Calculated properties

With r2SCAN, we obtain for 3R-CuAlO<sub>2</sub> (absolute temperature 600 K) a frequency below which heat is carried (50%) of 164 cm-1 and a frequency below which heat is carried (90%) of 435 cm-1. With r²SCAN+rVV10, we obtain for cristobalite-like GeSe<sub>2</sub>(101) (I-42d) (terminated by a half layer of Se, with Se and Ge beneath, from the bulk band edges) a surface ionization energy of 6.01 eV. Calculations on NbRhS<sub>4</sub> (Pmn2<sub>1</sub>) with r²SCAN+rVV10 yield an energy of formation of -0.92 eV per atom. With r2SCAN, we obtain for Ta<sub>5</sub>Cr<sub>4</sub>Rh (P4/mmm) an interband ε2 (0.5 eV) of 78, an interband ε2 (0.75 eV) of 53, an interband ε2 (1 eV) of 43, an interband ε2 (1.25 eV) of 32, an interband ε2 (1.5 eV) of 27 and an interband ε2 (2 eV) of 27. Calculations on a neutral indium-on-rhodium antisite defect (In<sub>Rh</sub>) in Ca<sub>2</sub>RhIn<sub>3</sub> (R-3m) (vs. pure elements, 24 atoms/cell) with OFR2 (remark: doubtful: it includes the strain energy of another functional's geometry) yield a defect formation energy of 0.31 eV. With r2SCAN, we obtain for SnW<sub>2</sub>O<sub>8</sub> (P2/c) a static permittivity of 13.1. With HSE06, we obtain for the Sn 3d5/2 XPS peak of ottemannite Sn<sub>2</sub>S<sub>3</sub> a binding energy from the valence band top of 482.94 eV. Calculations on Ni<sub>2</sub>CoGa (C2/m) with r2SCAN yield a net moment of 0.57 μB per atom. Calculations on Sr<sub>3</sub>Rh<sub>8</sub>B<sub>6</sub> (Fmmm) with r²SCAN+SOC (remark: The undoped crystal's own electrons and holes change the coefficient by 10 μV/K or more up to 10²¹ per cm³ at 300 K, up to 10²¹ at 600 K and up to 10²¹ at 900 K, and the second set's often at heavier doping and lower temperature too. Those values, of which some even have their sign reversed, hang on the overlap, and on giving electrons and holes the same relaxation time. r2SCAN can close a real gap. HSE06 gives these bands no gap) yield a undoped Seebeck coefficient (a, 300 K) of -1 μV/K, a undoped Seebeck coefficient (a, 600 K) of -2 μV/K, a undoped Seebeck coefficient (a, 900 K) of -2 μV/K, a undoped Seebeck coefficient (b, 300 K) of 3 μV/K, a undoped Seebeck coefficient (b, 600 K) of -1 μV/K and a undoped Seebeck coefficient (b, 900 K) of -5 μV/K. With r²SCAN+rVV10, we obtain for SrCaF<sub>4</sub> (P4/mmm) ((1,1) superlattice) a computed band gap of 7.52 eV. Calculations on K on Ba's site in BaGa4O7 (Pmn21) (in the growth that favours it most) with r²SCAN with HSE06 band edges (remark: further charges may be stable) yield a formation energy with Fermi level in mid gap of 0.91 eV. Calculations on a hydrogen vacancy (V<sub>H</sub>) in C<sub>19</sub>H<sub>20</sub>O (Cmc2<sub>1</sub>) (at (0.09, 0.03, 0.13) on the 8b Wyckoff position) with DD-RSH-CAM yield a transition level above valence band (+1/0) of 1.72 eV, a transition level below conduction band (+1/0) of 4.25 eV, a transition level above valence band (0/-1) of 4.53 eV and a transition level below conduction band (0/-1) of 1.44 eV.